compound; symmetry; system; functional; remark; result; experiment
monoclinic Na2O4U; P2/m; -; hybrid DFT (HSE06); -; calculated minimum vertical gap between the valence and conduction bands 3.23 eV; -
α-SSn; -; -; HSE06 + SOC; -; "intrinsic conductivity per unit relaxation time (σ/τ) at T = 600 K 8.9e-05 ×10¹⁸ per Ω m s; intrinsic conductivity per unit relaxation time (σ/τ) at T = 900 K 0.0069 ×10¹⁸ per Ω m s"; -
hexagonal La2O3; -; Ge-vacancy pair (Ge(La)–V(O)); hybrid DFT (HSE06); -; "metastable trap level Et − Ev (3+/2+) 3.84 eV; metastable trap depth Ec − Et (3+/2+) 1.47 eV; metastable trap level Et − Ev (2+/+) 1.91 eV; metastable trap depth Ec − Et (2+/+) 3.40 eV; metastable trap level Et − Ev (+/0) 4.28 eV; metastable trap depth Ec − Et (+/0) 1.03 eV"; -
monoclinic AlTe; C2/m; -; r²SCAN+rVV10 shifted to the HSE06 gap; -; "calculated absorption onset relative to the band gap 0.36 eV; direct absorption onset at α = 10 μm⁻¹ 3.08 eV; absorption coefficient at 589 nm from direct transitions 0.00 per μm; ideal PCE at 0.5 μm absorber thickness (direct transitions only) 10.6 %"; -
orthorhombic CClN; Pmmn; -; PET-OMat-S+D3(BJ) (machine-learned potential); -; lowest zone-centre optic mode frequency (negative when imaginary) 58.51 1/cm; -
I-42m Cu2HgGeS4(110) on Fm-3m MgO(100); -; -; r²SCAN+rVV10; -; "work of interfacial separation 0.361 J/m2; minimum distance across the interface d_min 1.96 Å; potential step due to the interface dipole 0.959 eV"; -
orthorhombic GeS; -; -; r²SCAN+rVV10; -; calculated band gap Eg 0.07 eV; band gap 1.8 eV (orthorhombic)
hexagonal BaLi2O4Si; P6_3cm; -; DFT (r2SCAN); -; "maximum longitudinal piezoelectric stress coefficient 0.74 C/m²; piezoelectric coefficient d33 maximized over crystal orientation 11.1 pC/N; maximum piezoelectric strain constant in shear 12.7 pC/N; magnitude of the hydrostatic piezoelectric coefficient dh 1.5 pC/N; highest longitudinal piezoelectric coefficient g 111 mV m/N; largest electromechanical coupling k_t² 5.0 %"; -
brookite TiO2; Pbca; (010) surface, ending in O over Ti, from the bulk band edges; hybrid DFT (HSE06); -; E_vac − E_VBM 8.91 eV; TiO2 (phase not stated): surface ionisation energy 7.3 eV
rhombohedral S4Zr3; R3m; no spin; DFT (r2SCAN); -; "ρ 4.71 g/cc; density of states at the Fermi level 1.336 per eV per atom"; -
orthorhombic La3Pd2Ru; Cmmm; -; DFT (r2SCAN); -; "5d orbital population per La atom (occupied states) 2.1; mean energy of the filled lanthanum 5d states measured from the Fermi level -2.32 eV; 4f orbital population per La atom (occupied states) 0.2; mean energy of the filled lanthanum 4f states measured from the Fermi level -1.87 eV; 4d orbital population per Ru atom (occupied states) 7.4; mean energy of the filled ruthenium 4d states measured from the Fermi level -1.64 eV"; -
orthorhombic Ga2Lu; Imma; -; DFT (r2SCAN); -; "EPC constant λ 0.43; partial λ of the lowest three phonon branches relative to λ_tot 20 %; superconducting transition temperature 0.45 K; superconducting Tc from anisotropic theory 0.55 K; superconducting transition temperature from the McMillan formula 0.52 K; Tc (Allen-Dynes) 0.53 K"; -
orthorhombic AuGe2Mn2; Pmma; -; DFT (r2SCAN); -; Fermi-level DOS including spin-orbit effects 0.37 per eV per atom; -
tetragonal Mo2Ru2W; I4mm; -; PET-OMat-S (machine-learned potential); without LO-TO splitting; highest-frequency Γ mode without LO–TO splitting 237 1/cm; -
Al3O12Sc2Y3 garnet; -; -; DFT (r2SCAN); -; "Vzz(Y) -6.57 ×10²¹ V/m²; quadrupole asymmetry parameter for yttrium 0.17; Vzz(Sc) -1.27 ×10²¹ V/m²; quadrupole asymmetry parameter for scandium 0.00; magnitude of e²qQ/h at the Sc site 6.74 MHz; maximum scandium nuclear quadrupole resonance (NQR) frequency 1.44 MHz"; -
hexagonal B2HfMn3; P6/mmm; -; DFT (r2SCAN); -; "Drude plasma energy ħΩ_p 3.92 eV; Fermi-surface rms average of vF 3.78 ×10⁵ m/s; ρλ 13.8 ×10⁻¹⁶ Ω m²; lowest free-carrier plasma energy 2.95 eV; largest principal plasma frequency 5.35 eV; best-axis ρλ 9.10 ×10⁻¹⁶ Ω m²"; -